DFT results

Calculations on V15Au [Pmmm] with DFT-r2SCAN yield an energy above hull (E_hull) of 14 meV per atom, a cohesive energy (E_coh) of 4.62 eV atom⁻¹, a D(EF) of 1.08 per eV per atom, an unenhanced Sommerfeld coefficient γ of 40.6 mJ/(mol K²), a mass per unit volume of 7.32 g cm⁻³ and a SOC-corrected formation energy of -0.034 eV atom⁻¹.
Calculations on In2Ga8Al [P4/mmm] with DFT-r2SCAN yield an energy above hull (E_hull) of 106 meV per atom, a cohesive energy (E_coh) of 2.72 eV atom⁻¹, a D(EF) of 0.40 per eV per atom, an unenhanced Sommerfeld coefficient γ of 10.3 mJ/(mol K²) and a mass per unit volume of 6.06 g cm⁻³.
With DFT-r2SCAN, we obtain for CoPt12Cu3 [P4/mmm] an energy above hull (E_hull) of 1 meV per atom, a cohesive energy (E_coh) of 5.42 eV atom⁻¹, a D(EF) of 0.80 per eV per atom, an unenhanced Sommerfeld coefficient γ of 30.2 mJ/(mol K²), a mass per unit volume of 18.62 g cm⁻³ and a SOC-corrected formation energy of -0.121 eV atom⁻¹.
Calculations on CaMg2Ag2 [I4/mmm] with DFT-r2SCAN yield an energy above hull (E_hull) of 45 meV per atom, a cohesive energy (E_coh) of 2.45 eV atom⁻¹, a D(EF) of 0.46 per eV per atom, an unenhanced Sommerfeld coefficient γ of 5.45 mJ/(mol K²) and a mass per unit volume of 4.35 g cm⁻³.